Calculated properties

We ran DFT (PBEsol) on Ba2SrMgZn2Se6 (C2/m) and found that its conventional cell volume is 641.4 Å³ and its number of formula units Z is 2.
We ran r2SCAN meta-GGA on In5Pb (Cmmm) and found that its conventional cell volume (12 atoms) is 326.2 Å³.